First-principles data

Within HSE06+SOC, CB electrons in half-Heusler NbCoSn is found to have a Seebeck coefficient (1e+18 cm⁻³ doping, 900 K) of -724 uV/K, a Seebeck coefficient (1e+19 cm⁻³ doping, 900 K) of -540 uV/K, a Seebeck coefficient (1e+20 cm⁻³ doping, 900 K) of -344 uV/K and a Seebeck coefficient (1e+21 cm⁻³ doping, 900 K) of -166 uV/K.
WMo4 in I4/m was studied in r2SCAN, where its electron occupation of the 5d subshell per tungsten atom equals 4.8, its centroid of the occupied W 5d PDOS (EF = 0) equals -3.10 eV, its electron occupation of the 4d subshell per molybdenum atom equals 5.2 and its centroid of the occupied Mo 4d PDOS (EF = 0) equals -3.02 eV.
KS2AtO8 in C2/m was studied in r2SCAN, where its hole effective mass along [010] equals 3.3 m_0, its hole effective mass at 16 degrees from the crystallographic c direction equals 23 m_0 and its valence-band hole effective mass at an angle of 16° to the reciprocal axis a* equals 38 m_0.
TiCuGaAl in Pmmm, #47 was studied in r2SCAN, where its resistivity–mean free path product along the worst axis equals 15.9 ×10⁻¹⁶ Ω m².
Within r²SCAN+U shifted to the HSE06 gap, Rb2CoF5 in Pmmm, #47 is found to have a photon energy at which the direct absorption coefficient reaches 1 μm⁻¹ of 4.79 eV, a calculated absorption onset relative to the band gap of 0.69 eV, a photon energy at which the direct absorption coefficient reaches 10 μm⁻¹ of 4.83 eV, an α_direct at λ = 589 nm of 0.00 per μm and an ideal PCE at 0.5 μm absorber thickness (direct transitions only) of 0.0 %.
Nb3RuCN3 in Pm, #6 was studied in r2SCAN, where its crystal density equals 8.364 g/cm3, its ⟨dNN⟩ equals 2.130 angstrom, its length of lattice vector a equals 5.090 angstrom, its unit-cell parameter b equals 2.956 angstrom, its c-axis lattice parameter equals 5.728 angstrom and its conventional unit-cell parameter β equals 92.26 deg.
Within MS2, ordered W0.5Mo0.5Ni in P4/mmm, #123 is found to have a volume of 12.9 Å³/atom.
nickel titanate (NiTiO3) in P1, #1 was studied in r²SCAN+U, where its average partial charge on nickel by Bader partitioning equals 1.36 e, its average partial charge on titanium by Bader partitioning equals 2.35 e and its average partial charge on oxygen by Bader partitioning equals -1.24 e.
Within HSE06, Eu at the Ba position in Ba4B2ON4 in Cmce, #64 (8f (0, 0.19, 0.31)) (remark: further charges may be stable) is found to have a transition level ε(+/0) measured from the VBM of 1.77 eV, a transition level ε(+/0) measured down from the CBM of 2.23 eV, a transition level ε(0/-) measured from the VBM of 3.87 eV and a transition level ε(0/-) measured down from the CBM of 0.14 eV.
Within r²SCAN+rVV10, Ge3As2Se3 in P2, #3 is found to have a net magnetization of 0.00 μ_B/atom.
Pt substituting for Cu in AgCuIn4 in Fmmm (1 in 4) was studied in vdW-DF (remark: doubtful: it includes the strain energy of another functional's geometry), where its energy of substitution equals -1.31 eV.
Within r²SCAN+SOC, Cs3RbCr2O8 in P-3m1 is found to have a bandgap (r2SCAN, SOC included) of 3.40 eV.
Within r²SCAN+U, BaV2(P2O7)2 in P-1 (at 300 K) is found to have a phonon frequency below which 50% of the heat is carried of 71 cm^-1 and a phonon frequency below which 90% of the heat is carried of 278 cm^-1.
SrSc4Au5 in P4/mmm, #123 was studied in r2SCAN, where its partial DOS of Sr 4d states at EF per eV and Sr atom equals 0.56, its partial DOS of Sc 3d states at EF per eV and Sc atom equals 0.76 and its partial DOS of Au 5d states at EF per eV and Au atom equals 0.078.
Within PBEsol, HgSnAs2 in I-42d, #122 is found to have a lowest ω_opt(Γ) (< 0 if imaginary) of 21.62 cm^-1.
CaYNi in Cmcm, #63 was studied in r2SCAN, where its EFG Vzz (Ca) equals 1.42 ×10²¹ V/m², its electric field gradient asymmetry η at the calcium nucleus equals 0.76, its Ca quadrupolar coupling magnitude equals 1.40 MHz, its maximum calcium nuclear quadrupole resonance (NQR) frequency equals 0.281 MHz, its EFG Vzz (Y) equals 4.48 ×10²¹ V/m² and its electric field gradient asymmetry η at the yttrium nucleus equals 0.43.
MgZr4Au5 in P4/mmm was studied in r2SCAN, where its magnetization equals 0.002 T and its spin polarisation at the Fermi level equals -1 %.
Within r2SCAN, Ta2Ni3Ga in P63/mmc, #194 is found to have an electron occupation of the 4p subshell per gallium atom of 2.7 and a centroid of the occupied Ga 4p PDOS (EF = 0) of -3.89 eV.
Within r2SCAN, Cr2MnP in I-4, #82 (treated as non-magnetic) is found to have a volume of 11.1 Å³/atom.
Cs2CrPu3O12 in C2/m, #12 was studied in r²SCAN+U, where its Cr atomic magnetic moment μ(Cr) equals 2.25 μB.
Within r2SCAN, ordered ZnS0.25Se0.5Te0.25 in I-42m, #121 is found to have a lowest ω_opt(Γ) (< 0 if imaginary) of 70.57 cm^-1, a mean clamped-ion dielectric constant of 6.586 and a mean long-wavelength refractive index of 2.566.
Within r²SCAN+rVV10, Ba3PtP in P21/c, #14 is found to have a density of states at the Fermi level with spin-orbit coupling of 0.44 per eV per atom.
Within r2SCAN, Y4PtGa12 in Im-3m, #229 is found to have an absorptive part of the interband relative permittivity at 3 eV of 17 and an absorptive part of the interband relative permittivity at 5 eV of 8.5.
Mg at the Al position in zinc-blende aluminum phosphide in F-43m, #216 (growth conditions giving the lowest defect formation energy) was studied in r²SCAN with HSE06 band edges (remark: further charges may be stable), where its E_form at the VBM (q = +1) equals 2.29 eV, its E_form at the VBM (q = 0) equals 1.48 eV and its E_form at the VBM (q = -1) equals 1.98 eV.
Within r2SCAN, non-crystalline W51B36Zr13 (remark: a learned potential made the glass) is found to have a harmonic specific heat at 100 K of 0.106 kJ/(kg K), a harmonic specific heat at 150 K of 0.138 kJ/(kg K), a harmonic specific heat at 200 K of 0.159 kJ/(kg K), a harmonic specific heat at 250 K of 0.175 kJ/(kg K), a harmonic specific heat at 300 K of 0.187 kJ/(kg K) and a harmonic specific heat at 400 K of 0.201 kJ/(kg K).
Within r2SCAN, Hf4CNS2 in P-3m1, #164 is found to have a ħω_p (intraband, unscreened) of 4.52 eV, a lowest principal unscreened plasma frequency of 3.20 eV, a lowest volume plasmon energy Ep of 21.34 eV, a quasi-static Q_LSPR (−ε1/ε2) at 633 nm of 0.15, an absorptance averaged over the solar spectrum in the opaque limit of 43 % and a T_lum (film thickness 10 nm) of 32 %.
Within r²SCAN+rVV10, TaNiGe (010) in Pnma, #62 (thickness t = 5.6 Å) is found to have a calculated band gap Eg of 0.00 eV.
Within r²SCAN with HSE06 band edges, interstitial N in β-Ge3N4 in P63/m (remark: further charges may be stable) is found to have a zero-phonon transition energy for electron capture by the q = +1 defect of 1.93 eV, a Franck–Condon shift for electron capture at charge +1 of 1.19 eV and a mean phonon energy Eph for capture of an electron by the +1 charge state of 95 meV.
Ni2PtCu3 in R-3m was studied in r2SCAN, where its average Bader volume per Ni atom equals 11.1 Å^3, its average Bader volume per Pt atom equals 17.1 Å^3 and its average Bader volume per Cu atom equals 10.7 Å^3.
Within r²SCAN+SOC, electrons in As2Te2S in R-3m (remark: The undoped crystal's own electrons and holes change the coefficient by 10 μV/K or more up to 10¹⁸ per cm³ at 600 K and up to 10¹⁹ at 900 K, and the second set's often at heavier doping and lower temperature too. Those values hang on the gap, and on giving electrons and holes the same relaxation time. r2SCAN usually makes a gap too narrow. HSE06 gives these bands a gap of 0.81 eV) is found to have a maximum PF/τ at 300 K with a Seebeck coefficient of at least 100 μV/K in magnitude of 6.7 ×10¹⁰ W/(m K² s).
Within HSE12s+SOC, ZrMoSn2S8 in C2/m, #12 (remark: doubtful) is found to have a calculated lowest direct band-gap energy E_dir of 0.536 eV.
Within mBJ, wolframite-type scandium tantalate is found to have a calculated band gap Eg of 5.19 eV.